DFT results

According to DFT-r2SCAN, orthorhombic BaNi5As2 (space group Immm, #71) has an electrons per atom (filled shells, As 4p) of 4.0 and a band centre from the Fermi level (filled shells, As 4p) of -4.73 eV.
According to MGGAC, a (001)-oriented orthorhombic ZrWSi surface (space group Pnma, #62) (film thickness 8.2 Å) has a density of states within about 0.2 eV of the Fermi level of 0.680 states/eV per atom.